We ran DFT (r2SCAN) on tetragonal Ta$_{2}$NbB$_{2}$ (space group P4/mbm) and found that its unit cell volume is 125.9 Å³ and its number of formula units Z is 2.